C16H12N3O4Re (space group P-1) by r²SCAN+rVV10 => principal EFG component V_zz at the Re site -10.9 ×10²¹ V/m², quadrupole asymmetry parameter for rhenium 0.59, modulus of the rhenium nuclear quadrupole coupling e²Qq/h 513 MHz, highest Re NQR frequency 145 MHz